r²SCAN run on La2Pt3InAl4 [P-4m2] finished: lanthanum 5d density of states at the Fermi energy per eV per lanthanum atom = 0.90, lanthanum 4f density of states at the Fermi energy per eV per lanthanum atom = 0.083, platinum 5d density of states at the Fermi energy per eV per platinum atom = 0.26, indium 5s density of states at the Fermi energy per eV per indium atom = 0.022, indium 5p density of states at the Fermi energy per eV per indium atom = 0.29, aluminum 3p density of states at the Fermi energy per eV per aluminum atom = 0.51
r²SCAN run on Mg4RhPd2Au [R-3m] finished: rhodium 4d density of states at the Fermi energy per eV per rhodium atom = 0.67, palladium 4d density of states at the Fermi energy per eV per palladium atom = 0.26, gold 5d density of states at the Fermi energy per eV per gold atom = 0.084
r²SCAN run on monoclinic Pt3La6C [No. 14] finished: lanthanum 5d density of states at the Fermi energy per eV per lanthanum atom = 0.99, lanthanum 4f density of states at the Fermi energy per eV per lanthanum atom = 0.087, platinum 5d density of states at the Fermi energy per eV per platinum atom = 0.12, carbon 2p density of states at the Fermi energy per eV per carbon atom = 0.20
r²SCAN run on Nb2Ni9Ga [P4/mmm] finished: niobium 4d density of states at the Fermi energy per eV per niobium atom = 1.27, nickel 3d density of states at the Fermi energy per eV per nickel atom = 0.44, gallium 4s density of states at the Fermi energy per eV per gallium atom = 0.011, gallium 4p density of states at the Fermi energy per eV per gallium atom = 0.59
r²SCAN run on Ca2TiPd3As4 [P-4m2] finished: calcium 3d density of states at the Fermi energy per eV per calcium atom = 0.15, titanium 3d density of states at the Fermi energy per eV per titanium atom = 1.47, palladium 4d density of states at the Fermi energy per eV per palladium atom = 0.17, arsenic 4s density of states at the Fermi energy per eV per arsenic atom = 0.033, arsenic 4p density of states at the Fermi energy per eV per arsenic atom = 0.21
r²SCAN run on monoclinic Ti3ZrHf2N6 [No. 12] finished: hafnium 5d density of states at the Fermi energy per eV per hafnium atom = 0.32, zirconium 4d density of states at the Fermi energy per eV per zirconium atom = 0.39, titanium 3d density of states at the Fermi energy per eV per titanium atom = 0.94, nitrogen 2p density of states at the Fermi energy per eV per nitrogen atom = 0.10
r²SCAN run on MnRhSb [F-43m] finished: manganese 3d density of states at the Fermi energy per eV per manganese atom = 0.46, rhodium 4d density of states at the Fermi energy per eV per rhodium atom = 0.58, antimony 5s density of states at the Fermi energy per eV per antimony atom = 0.042, antimony 5p density of states at the Fermi energy per eV per antimony atom = 0.47
r²SCAN run on rhombohedral SnAg4Y3S8 [No. 166] finished: silver 4d density of states at the Fermi energy per eV per silver atom = 0.024, yttrium 4d density of states at the Fermi energy per eV per yttrium atom = 0.061, tin 5s density of states at the Fermi energy per eV per tin atom = 0.40, tin 5p density of states at the Fermi energy per eV per tin atom = 0.039, sulfur 3p density of states at the Fermi energy per eV per sulfur atom = 0.081
r²SCAN run on orthorhombic Al5Pd3Ca2 [No. 72] finished: calcium 3d density of states at the Fermi energy per eV per calcium atom = 0.40, palladium 4d density of states at the Fermi energy per eV per palladium atom = 0.18, aluminum 3p density of states at the Fermi energy per eV per aluminum atom = 0.43
r²SCAN run on Y2MgCu2 [Immm] finished: yttrium 4d density of states at the Fermi energy per eV per yttrium atom = 1.07, copper 3d density of states at the Fermi energy per eV per copper atom = 0.087
r²SCAN run on MnCo3 [Pmmn] finished: manganese 3d density of states at the Fermi energy per eV per manganese atom = 0.39, cobalt 3d density of states at the Fermi energy per eV per cobalt atom = 0.88
r²SCAN run on orthorhombic PtBa2Si3 [No. 69] finished: barium 5d density of states at the Fermi energy per eV per barium atom = 0.53, platinum 5d density of states at the Fermi energy per eV per platinum atom = 0.36, silicon 3p density of states at the Fermi energy per eV per silicon atom = 0.52
r²SCAN run on orthorhombic Cu4Sc2YGe2Si2 [No. 71] finished: yttrium 4d density of states at the Fermi energy per eV per yttrium atom = 0.32, scandium 3d density of states at the Fermi energy per eV per scandium atom = 0.33, copper 3d density of states at the Fermi energy per eV per copper atom = 0.074, germanium 4s density of states at the Fermi energy per eV per germanium atom = 0.004, germanium 4p density of states at the Fermi energy per eV per germanium atom = 0.072, silicon 3p density of states at the Fermi energy per eV per silicon atom = 0.22
r²SCAN run on Ba3Ga4Sn7 [C2/m] finished: barium 5d density of states at the Fermi energy per eV per barium atom = 0.27, gallium 4s density of states at the Fermi energy per eV per gallium atom = 0.091, gallium 4p density of states at the Fermi energy per eV per gallium atom = 0.20, tin 5s density of states at the Fermi energy per eV per tin atom = 0.064, tin 5p density of states at the Fermi energy per eV per tin atom = 0.29
r²SCAN run on tetragonal In5RhLu [No. 123] finished: lutetium 5d density of states at the Fermi energy per eV per lutetium atom = 0.42, lutetium 4f density of states at the Fermi energy per eV per lutetium atom = 0.002, rhodium 4d density of states at the Fermi energy per eV per rhodium atom = 0.35, indium 5s density of states at the Fermi energy per eV per indium atom = 0.051, indium 5p density of states at the Fermi energy per eV per indium atom = 0.21
r²SCAN run on A15 IrNb3 finished: niobium 4d density of states at the Fermi energy per eV per niobium atom = 0.55, iridium 5d density of states at the Fermi energy per eV per iridium atom = 0.32
r2SCAN+rVV10 run on monoclinic Sc3I7Cl [No. 8] finished: scandium 3d density of states at the Fermi energy per eV per scandium atom = 1.23, iodine 5p density of states at the Fermi energy per eV per iodine atom = 0.033, chlorine 3p density of states at the Fermi energy per eV per chlorine atom = 0.054
r²SCAN run on orthorhombic Al4Sr7Ge9 [No. 42] finished: strontium 4d density of states at the Fermi energy per eV per strontium atom = 0.43, aluminum 3p density of states at the Fermi energy per eV per aluminum atom = 0.22, germanium 4s density of states at the Fermi energy per eV per germanium atom = 0.051, germanium 4p density of states at the Fermi energy per eV per germanium atom = 0.26
r²SCAN run on tetragonal MgCa2Sr6 [No. 136] finished: strontium 4d density of states at the Fermi energy per eV per strontium atom = 1.07, calcium 3d density of states at the Fermi energy per eV per calcium atom = 0.66
r2SCAN+rVV10 run on hexagonal HgKSb [No. 194] finished: mercury 5d density of states at the Fermi energy per eV per mercury atom = 0.006, antimony 5s density of states at the Fermi energy per eV per antimony atom = 0.00, antimony 5p density of states at the Fermi energy per eV per antimony atom = 0.074
r²SCAN run on orthorhombic Al3MnNb12 [No. 47] finished: niobium 4d density of states at the Fermi energy per eV per niobium atom = 1.08, manganese 3d density of states at the Fermi energy per eV per manganese atom = 0.49, aluminum 3p density of states at the Fermi energy per eV per aluminum atom = 0.26
r²SCAN run on Ba6GaGe2 [Immm] finished: barium 5d density of states at the Fermi energy per eV per barium atom = 0.48, gallium 4s density of states at the Fermi energy per eV per gallium atom = 0.020, gallium 4p density of states at the Fermi energy per eV per gallium atom = 1.32, germanium 4s density of states at the Fermi energy per eV per germanium atom = 0.007, germanium 4p density of states at the Fermi energy per eV per germanium atom = 0.69
r²SCAN run on triclinic PdRhY3 [No. 2] finished: yttrium 4d density of states at the Fermi energy per eV per yttrium atom = 0.84, rhodium 4d density of states at the Fermi energy per eV per rhodium atom = 0.22, palladium 4d density of states at the Fermi energy per eV per palladium atom = 0.11
r2SCAN+U run on orthorhombic U2CeO6 [No. 71] finished: cerium 5d density of states at the Fermi energy per eV per cerium atom = 0.009, cerium 4f density of states at the Fermi energy per eV per cerium atom = 0.79, uranium 6d density of states at the Fermi energy per eV per uranium atom = 0.008, uranium 5f density of states at the Fermi energy per eV per uranium atom = 0.57, oxygen 2p density of states at the Fermi energy per eV per oxygen atom = 0.036
r²SCAN run on hexagonal In3Zn2Sc3 [No. 189] finished: scandium 3d density of states at the Fermi energy per eV per scandium atom = 1.14, zinc 3d density of states at the Fermi energy per eV per zinc atom = 0.020, indium 5s density of states at the Fermi energy per eV per indium atom = 0.022, indium 5p density of states at the Fermi energy per eV per indium atom = 0.25
r²SCAN run on orthorhombic Pd5Mn4Mg [No. 47] finished: manganese 3d density of states at the Fermi energy per eV per manganese atom = 0.11, palladium 4d density of states at the Fermi energy per eV per palladium atom = 0.046
r²SCAN run on tetragonal Sn4ZnPt3Ba2 [No. 115] finished: barium 5d density of states at the Fermi energy per eV per barium atom = 0.50, platinum 5d density of states at the Fermi energy per eV per platinum atom = 0.26, zinc 3d density of states at the Fermi energy per eV per zinc atom = 0.011, tin 5s density of states at the Fermi energy per eV per tin atom = 0.039, tin 5p density of states at the Fermi energy per eV per tin atom = 0.51
r²SCAN run on orthorhombic SnAu6Pd [No. 38] finished: palladium 4d density of states at the Fermi energy per eV per palladium atom = 0.36, gold 5d density of states at the Fermi energy per eV per gold atom = 0.10, tin 5s density of states at the Fermi energy per eV per tin atom = 0.16, tin 5p density of states at the Fermi energy per eV per tin atom = 0.45
r²SCAN run on orthorhombic InRh2 [No. 62] finished: rhodium 4d density of states at the Fermi energy per eV per rhodium atom = 1.22, indium 5s density of states at the Fermi energy per eV per indium atom = 0.073, indium 5p density of states at the Fermi energy per eV per indium atom = 0.16
r²SCAN run on Nb4C3 [R3m] finished: niobium 4d density of states at the Fermi energy per eV per niobium atom = 0.49, carbon 2p density of states at the Fermi energy per eV per carbon atom = 0.15
r2SCAN+rVV10 run on monoclinic IrPd5Se12 [No. 12] finished: palladium 4d density of states at the Fermi energy per eV per palladium atom = 0.074, iridium 5d density of states at the Fermi energy per eV per iridium atom = 0.36, selenium 4p density of states at the Fermi energy per eV per selenium atom = 0.25
r²SCAN run on tetragonal MnHgCu2S4 [No. 121] finished: copper 3d density of states at the Fermi energy per eV per copper atom = 0.43, mercury 5d density of states at the Fermi energy per eV per mercury atom = 0.029, manganese 3d density of states at the Fermi energy per eV per manganese atom = 0.32, sulfur 3p density of states at the Fermi energy per eV per sulfur atom = 0.36